DFT results

Gadox (gadolinium oxysulfide) by DFT-PBE -> bulk modulus K 111 GPa